{"compound": "Tl4MoO5", "space_group": "P213", "method": "r2SCAN", "total magnetization per formula unit [μB]": 0.00}
{"compound": "lanthanum zirconate (La2Zr2O7)", "space_group": "Fd-3m", "method": "HSE06", "total magnetization per formula unit [μB]": 0.00}
{"compound": "Cu3ZnO4", "space_group": "C222", "method": "r2SCAN", "total magnetization per formula unit [μB]": 0.00}
{"compound": "Tb3Pd3Ga8", "space_group": "Cmcm", "method": "r2SCAN", "remark": "4f moments left out", "total magnetization per formula unit [μB]": 0.00}
{"compound": "strontium lutetium oxide (SrLu2O4)", "space_group": "Pnma", "method": "HSE06", "total magnetization per formula unit [μB]": 0.00}
{"compound": "Rb2NaGdH6", "space_group": "Fm-3m", "method": "HSE06", "remark": "the magnetic order is undecided", "total magnetization per formula unit [μB]": 0.00}
{"compound": "Fe2GaB2", "space_group": "P2/m", "method": "r2SCAN", "remark": "another spin order may be lower", "total magnetization per formula unit [μB]": 3.03}
{"compound": "orthorhombic barium germanate", "method": "PBE", "total magnetization per formula unit [μB]": 0.00}